## CaBe2As2 (P-3m1), (0001) surface, ending in Be over As, from the bulk band edges
HSE06 hybrid DFT results
surface electron affinity: 3.58 eV

## CuIn2PSe2 (No. 119), at a pressure of 8 GPa
r2SCAN meta-GGA results
remark: without LO-TO splitting
highest zone-center phonon frequency: 354 cm-1

## CaGd2O4 (No. 62)
r2SCAN meta-GGA results
rms displacement at 298 K (Ca, a): 0.093 Å
rms displacement at 298 K (Ca, b): 0.108 Å
rms displacement at 298 K (Ca, c): 0.091 Å
rms displacement at 298 K (Gd, a): 0.074 Å
rms displacement at 298 K (Gd, b): 0.061 Å
rms displacement at 298 K (Gd, c): 0.073 Å

## RbPaNpO6 (No. 74)
r2SCAN shifted to the HSE06 gap results
refractive index at long wavelengths: 1.93
electronic permittivity: 3.74
refractive index at 589 nm: 1.99
birefringence at long wavelengths: 0.008
birefringence at 589 nm: 0.016
Abbe number: 23

## Hf3Ti2Ge3 (No. 193)
r2SCAN meta-GGA results
density: 10.04 g/cm³
energy above competing phases: -23 meV/atom
cohesive energy: 5.85 eV/atom
states at Fermi level: 0.43 per eV per atom

## gamma′-Ni3Al
r2SCAN+rVV10 results
net magnetic moment: 0.22 μB/atom
experimental value: saturation moment per atom 0.0575 μB (L12)

## Al2Te5 (C2/m), (001) surface, ending in half a plane of Te over Te and AlTe, from the bulk band edges
r2SCAN+rVV10 results
surface ionization energy: 5.14 eV

## SmSI (No. 166), at T = 600 K
r2SCAN+rVV10 results
lattice thermal conductivity: 1.1 W/(m K)
isotopically pure lattice thermal conductivity: 1.1 W/(m K)
lattice thermal conductivity in 100 nm grains: 0.90 W/(m K)
lattice thermal diffusivity: 0.85 mm²/s
isochoric heat capacity: 1.25 MJ/(m³ K)
heat capacity weighted anharmonic linewidth percent of frequency: 4.0

## TaIrSi (F-43m), -0.75% biaxial strain in the (001) plane
HSE06 hybrid DFT results
theoretical smallest direct gap: 1.857 eV

## bixbyite Sc2O3 (No. 206), vacancy-mediated Hf diffusion on the Sc sublattice, 2- charge state
r2SCAN meta-GGA results
migration barrier (in all three dimensions): 3.19 eV
top of the highest hop in which the guest moves: 3.19 eV

## CoMn2Ti2S8 (No. 12), at T = 600 K
r2SCAN meta-GGA results
frequency below which heat is carried (50%): 62 cm-1
frequency below which heat is carried (90%): 148 cm-1

## (0 1 0)-oriented Sc3CoAg2 surface (No. 65), 6.8 Å slab
HSE12s results
theoretical band gap: 0.00 eV

## In2AlGaSe6 (R3m), -0.75% uniaxial strain along [11-20]
HSE06+D3(BJ) results
theoretical smallest direct gap: 1.446 eV

## Mg2AgAlSe4 (I-42m)
HSE06 hybrid DFT results
theoretical band gap: 2.87 eV

## Sr2GeO4 (No. 70), uniaxially strained by +1.6% along [100], zero transverse strain
DFT (PBEsol) results
remark: doubtful
hole mass (harmonic mean over directions): 1.865 m_e

## NiAuBi4 (No. 15)
r2SCAN+rVV10 results
electrons per atom (filled shells, Bi 6p): 3.1
band centre from the Fermi level (filled shells, Bi 6p): -3.36 eV